First-principles data

crystal & space group & case & method & Seebeck coefficient at 300 K (doping 1e+18 per cm³) [μV/K] & Seebeck coefficient at 300 K (doping 1e+19 per cm³) [μV/K] & Seebeck coefficient at 300 K (doping 1e+20 per cm³) [μV/K] & Seebeck coefficient at 300 K (doping 1e+21 per cm³) [μV/K] \\
\hline
BaYF5 & C2/c & electrons & HSE06 + spin-orbit coupling & -493 & -303 & -165 & -98 \\
double perovskite Ba2YBiO6 & - & conduction electrons & HSE06 + spin-orbit coupling & -511 & -316 & -140 & -37 \\